YSrBa2Se4 in P2/m was studied in r2SCAN+rVV10 (remark: metallic, and in good metals electrons carry most of the heat), where its Pugh's ductility index (B/G) equals 1.68, its speed of longitudinal sound waves equals 4.24 km s⁻¹, its transverse sound velocity equals 2.44 km s⁻¹, its v_m equals 2.71 km s⁻¹, its θ_Debye equals 258 K and its minimum lattice thermal conductivity equals 0.52 W/(m·K).
Within r2SCAN+U, V4Ca3SrO12 in Pm is found to have a Pugh's ductility index (B/G) of 1.88, a speed of longitudinal sound waves of 8.24 km s⁻¹, a transverse sound velocity of 4.59 km s⁻¹, a v_m of 5.12 km s⁻¹, a θ_Debye of 685 K and a minimum lattice thermal conductivity of 2.0 W/(m·K).
Within r2SCAN meta-GGA, Zn2Ni3Ta in P4/mmm (remark: metallic, and in good metals electrons carry most of the heat) is found to have a Pugh's ductility index (B/G) of 2.67, a speed of longitudinal sound waves of 5.06 km s⁻¹, a transverse sound velocity of 2.53 km s⁻¹, a v_m of 2.84 km s⁻¹, a θ_Debye of 365 K and a minimum lattice thermal conductivity of 1.1 W/(m·K).
Co5Ta4 in I4/mmm was studied in r2SCAN meta-GGA (remark: metallic, and in good metals electrons carry most of the heat), where its Pugh's ductility index (B/G) equals 2.52, its speed of longitudinal sound waves equals 4.97 km s⁻¹, its transverse sound velocity equals 2.53 km s⁻¹, its v_m equals 2.84 km s⁻¹, its θ_Debye equals 352 K and its minimum lattice thermal conductivity equals 0.97 W/(m·K).
KH2PO3S in Cm was studied in r2SCAN meta-GGA, where its Pugh's ductility index (B/G) equals 1.72, its speed of longitudinal sound waves equals 4.54 km s⁻¹, its transverse sound velocity equals 2.60 km s⁻¹, its v_m equals 2.89 km s⁻¹, its θ_Debye equals 354 K and its minimum lattice thermal conductivity equals 0.92 W/(m·K).
Al2Ni3Sc in P6/mmm was studied in r2SCAN meta-GGA (remark: metallic, and in good metals electrons carry most of the heat), where its Pugh's ductility index (B/G) equals 1.57, its speed of longitudinal sound waves equals 6.97 km s⁻¹, its transverse sound velocity equals 4.09 km s⁻¹, its v_m equals 4.53 km s⁻¹, its θ_Debye equals 563 K and its minimum lattice thermal conductivity equals 1.5 W/(m·K).
Sc4Rh7Si6 in Im-3m was studied in r2SCAN meta-GGA (remark: metallic, and in good metals electrons carry most of the heat), where its Pugh's ductility index (B/G) equals 1.72, its speed of longitudinal sound waves equals 6.65 km s⁻¹, its transverse sound velocity equals 3.81 km s⁻¹, its v_m equals 4.23 km s⁻¹, its θ_Debye equals 510 K and its minimum lattice thermal conductivity equals 1.3 W/(m·K).
AsP3 in Cm was studied in r2SCAN+rVV10, where its Pugh's ductility index (B/G) equals 1.21, its speed of longitudinal sound waves equals 4.69 km s⁻¹, its transverse sound velocity equals 2.94 km s⁻¹, its v_m equals 3.24 km s⁻¹, its θ_Debye equals 341 K and its minimum lattice thermal conductivity equals 0.74 W/(m·K).
Within r2SCAN meta-GGA, Ga4Pt3CoY2 in P-4m2 (remark: metallic, and in good metals electrons carry most of the heat) is found to have a Pugh's ductility index (B/G) of 4.99, a speed of longitudinal sound waves of 3.97 km s⁻¹, a transverse sound velocity of 1.58 km s⁻¹, a v_m of 1.79 km s⁻¹, a θ_Debye of 204 K and a minimum lattice thermal conductivity of 0.58 W/(m·K).
Within r2SCAN meta-GGA, PtIn6Ga2O8 in Fm-3m is found to have a Pugh's ductility index (B/G) of 2.43, a speed of longitudinal sound waves of 5.43 km s⁻¹, a transverse sound velocity of 2.80 km s⁻¹, a v_m of 3.14 km s⁻¹, a θ_Debye of 380 K and a minimum lattice thermal conductivity of 1.0 W/(m·K).
Within r2SCAN+rVV10, Ge4SeS3 in P-1 is found to have a Pugh's ductility index (B/G) of 1.34, a speed of longitudinal sound waves of 3.67 km s⁻¹, a transverse sound velocity of 2.24 km s⁻¹, a v_m of 2.48 km s⁻¹, a θ_Debye of 264 K and a minimum lattice thermal conductivity of 0.58 W/(m·K).
Within r2SCAN meta-GGA, CaZr4N5 in Immm (remark: metallic, and in good metals electrons carry most of the heat) is found to have a Pugh's ductility index (B/G) of 1.43, a speed of longitudinal sound waves of 8.34 km s⁻¹, a transverse sound velocity of 5.02 km s⁻¹, a v_m of 5.55 km s⁻¹, a θ_Debye of 714 K and a minimum lattice thermal conductivity of 1.9 W/(m·K).
Within r2SCAN+rVV10, Ba3PTe in P21/m (remark: metallic, and in good metals electrons carry most of the heat) is found to have a Pugh's ductility index (B/G) of 2.28, a speed of longitudinal sound waves of 3.17 km s⁻¹, a transverse sound velocity of 1.67 km s⁻¹, a v_m of 1.86 km s⁻¹, a θ_Debye of 158 K and a minimum lattice thermal conductivity of 0.29 W/(m·K).
Sn2Sr5 in C2/c was studied in r2SCAN meta-GGA (remark: metallic, and in good metals electrons carry most of the heat), where its Pugh's ductility index (B/G) equals 1.82, its speed of longitudinal sound waves equals 3.10 km s⁻¹, its transverse sound velocity equals 1.75 km s⁻¹, its v_m equals 1.94 km s⁻¹, its θ_Debye equals 166 K and its minimum lattice thermal conductivity equals 0.30 W/(m·K).
Within r2SCAN meta-GGA, In2LaGe in P4/mmm (remark: metallic, and in good metals electrons carry most of the heat) is found to have a Pugh's ductility index (B/G) of 1.86, a speed of longitudinal sound waves of 3.78 km s⁻¹, a transverse sound velocity of 2.12 km s⁻¹, a v_m of 2.36 km s⁻¹, a θ_Debye of 239 K and a minimum lattice thermal conductivity of 0.52 W/(m·K).
Ca3BO3P in P63/mmc was studied in r2SCAN meta-GGA, where its Pugh's ductility index (B/G) equals 1.47, its speed of longitudinal sound waves equals 7.17 km s⁻¹, its transverse sound velocity equals 4.28 km s⁻¹, its v_m equals 4.74 km s⁻¹, its θ_Debye equals 556 K and its minimum lattice thermal conductivity equals 1.4 W/(m·K).
Co2Mg5Y4 in P2/m was studied in r2SCAN meta-GGA (remark: metallic, and in good metals electrons carry most of the heat), where its Pugh's ductility index (B/G) equals 2.59, its speed of longitudinal sound waves equals 4.25 km s⁻¹, its transverse sound velocity equals 2.14 km s⁻¹, its v_m equals 2.40 km s⁻¹, its θ_Debye equals 246 K and its minimum lattice thermal conductivity equals 0.56 W/(m·K).
Ga2Zn2Sr3 in C2/m was studied in r2SCAN meta-GGA (remark: metallic, and in good metals electrons carry most of the heat), where its Pugh's ductility index (B/G) equals 1.70, its speed of longitudinal sound waves equals 3.67 km s⁻¹, its transverse sound velocity equals 2.11 km s⁻¹, its v_m equals 2.34 km s⁻¹, its θ_Debye equals 227 K and its minimum lattice thermal conductivity equals 0.47 W/(m·K).
Within r2SCAN meta-GGA, Mg5La4Ge6 in Cmc21 (remark: metallic, and in good metals electrons carry most of the heat) is found to have a Pugh's ductility index (B/G) of 1.33, a speed of longitudinal sound waves of 4.96 km s⁻¹, a transverse sound velocity of 3.04 km s⁻¹, a v_m of 3.36 km s⁻¹, a θ_Debye of 343 K and a minimum lattice thermal conductivity of 0.73 W/(m·K).
Within r2SCAN+rVV10, Sn4InTe5 in Immm (remark: metallic, and in good metals electrons carry most of the heat) is found to have a Pugh's ductility index (B/G) of 1.94, a speed of longitudinal sound waves of 3.46 km s⁻¹, a transverse sound velocity of 1.91 km s⁻¹, a v_m of 2.13 km s⁻¹, a θ_Debye of 201 K and a minimum lattice thermal conductivity of 0.41 W/(m·K).
Within r2SCAN meta-GGA, Sn2CoTb in P-1 (remark: metallic, and in good metals electrons carry most of the heat) is found to have a Pugh's ductility index (B/G) of 2.42, a speed of longitudinal sound waves of 3.81 km s⁻¹, a transverse sound velocity of 1.97 km s⁻¹, a v_m of 2.20 km s⁻¹, a θ_Debye of 234 K and a minimum lattice thermal conductivity of 0.55 W/(m·K).
Cu2Bi2LaO4S2 in I4/mmm was studied in r2SCAN+rVV10 (remark: metallic, and in good metals electrons carry most of the heat), where its Pugh's ductility index (B/G) equals 2.17, its speed of longitudinal sound waves equals 4.11 km s⁻¹, its transverse sound velocity equals 2.19 km s⁻¹, its v_m equals 2.45 km s⁻¹, its θ_Debye equals 286 K and its minimum lattice thermal conductivity equals 0.73 W/(m·K).
YNMO in C2/m was studied in r2SCAN+U, where its Pugh's ductility index (B/G) equals 2.84, its speed of longitudinal sound waves equals 6.71 km s⁻¹, its transverse sound velocity equals 3.29 km s⁻¹, its v_m equals 3.69 km s⁻¹, its θ_Debye equals 496 K and its minimum lattice thermal conductivity equals 1.5 W/(m·K).
Within r2SCAN meta-GGA, HfSbAs in P4/nmm (remark: metallic, and in good metals electrons carry most of the heat) is found to have a Pugh's ductility index (B/G) of 2.14, a speed of longitudinal sound waves of 4.19 km s⁻¹, a transverse sound velocity of 2.25 km s⁻¹, a v_m of 2.51 km s⁻¹, a θ_Debye of 270 K and a minimum lattice thermal conductivity of 0.63 W/(m·K).